Simulation summary

## α-PbO2 (Pbcn)
SevenNet-0 (machine-learned potential) results
formation energy: -0.86 eV per atom
measured: formation enthalpy -265.8 kJ/mol, or -0.9183 eV/atom (α, 298 K)

## K1 P1 Se5 Ti1 (C2/m)
r2SCAN+rVV10 results
formation energy: -0.89 eV per atom

## Ga1 Ir8 (I4/mmm)
r2SCAN meta-GGA results
formation energy: 0.00 eV per atom

## Al1 Au1 S2 (I-42d)
HSE06 hybrid DFT results
formation energy: -0.70 eV per atom

## F3 O1 V1 (P2_12_12_1)
r2SCAN+rVV10 results
formation energy: -2.89 eV per atom

## Cr1 Ir4 Mn1 (Pmmn)
DFT (PBEsol) results
formation energy: -0.13 eV per atom

## Co1 Sc3 (Pnma)
r2SCAN meta-GGA results
formation energy: -0.12 eV per atom

## O6 Pt2 Sr1 (P-31m)
DFT (PBEsol) results
formation energy: -1.12 eV per atom

## Ga2 Sr1 Zn1 (Pnma)
r2SCAN meta-GGA results
formation energy: -0.44 eV per atom

## Ca2 Pt2 Sr1 (P4/mbm)
r2SCAN meta-GGA results
formation energy: -0.81 eV per atom

## Au1 Li1 Te1 (F-43m)
HSE06 hybrid DFT results
formation energy: -0.65 eV per atom

## K2ReH9 (P-62m)
optB86b-vdW results
formation energy: -0.28 eV per atom